formula  method  remark  ΦBn [eV]  ΦBp [eV]
IrO₂/CdTe(110) contact  r2SCAN with HSE06 band edges  this method failed a lab check: a barrier's change between two contacts on one III–V crystal; this method failed a lab check: a barrier's change between two nitrides or other such compounds on Si or Ge  0.61  0.63